compound & space group & functional & result \\
\hline
BaSrMnS$_3$ & Pnma & HSE06 & theoretical smallest direct band-gap energy E$_g$,dir 2.94 eV \\
AgPdAuO$_4$ & Imma & r2SCAN & theoretical smallest direct band-gap energy E$_g$,dir 0.43 eV; theoretical band gap including spin-orbit coupling 0.23 eV \\
Cs$_2$ZnGeTe$_4$ & I$\bar{4}$2m & HSE06 & theoretical smallest direct band-gap energy E$_g$,dir 1.86 eV; theoretical band gap including spin-orbit coupling 1.06 eV; theoretical spin-orbit-corrected direct band-gap energy 1.84 eV \\
Ir$_2$O$_3$ & R$\bar{3}$c & HSE06 & theoretical smallest direct band-gap energy E$_g$,dir 2.80 eV; ρ 13.24 g/cm^3; energy relative to competing phases 262 meV/atom \\
K$_3$Au$_3$Sb$_2$ & R$\bar{3}$m & HSE06 & theoretical smallest direct band-gap energy E$_g$,dir 1.42 eV; theoretical band gap including spin-orbit coupling 1.10 eV; theoretical spin-orbit-corrected direct band-gap energy 1.10 eV \\
BiMgTaO$_5$ & P2$_1$/c & HSE06 & theoretical smallest direct band-gap energy E$_g$,dir 4.93 eV; theoretical band gap including spin-orbit coupling 4.59 eV; theoretical spin-orbit-corrected direct band-gap energy 4.64 eV \\
Ni6V2O9 & P-31m & PBE0 & theoretical smallest direct band-gap energy E$_g$,dir 3.68 eV; ρ 6.09 g/cm^3; energy relative to competing phases 47 meV/atom \\
Tl₂WBr₆ & I4/m & HSE06 & theoretical smallest direct band-gap energy E$_g$,dir 1.26 eV \\